With r2SCAN meta-GGA, we obtain for orthorhombic Ta3NbMo3Pt in #47 an average distance between Ta and its 8 nearest neighbours of 2.778 angstrom.